AsAuBiLiSr [#129] / PBE / theoretical density 7.64 g cm⁻³ / energy above the convex hull of competing phases 33 meV per atom / E_coh 3.03 eV per atom / D(E_F) 0.17 per eV per atom